First-principles data

When In2LaZr (Pmmm) is calculated with DFT (r2SCAN), the energy above hull is 72 meV/atom, the cohesive energy is 4.09 eV/atom, the states at Fermi level is 0.58 per eV per atom, the unenhanced Sommerfeld coefficient is 5.48 mJ/(mol K²) and the density is 7.35 g/cm³. We ran r²SCAN+rVV10 on arsenic-phosphorus-tellurium-sulfur glass (5 at.% As, 10 at.% P, 50 at.% Te and 35 at.% S) (remark: a learned potential made the glass) and found that its vibrational entropy at 300 K is 4.94 k_B per atom and its zero-point energy is 30.9 meV/atom.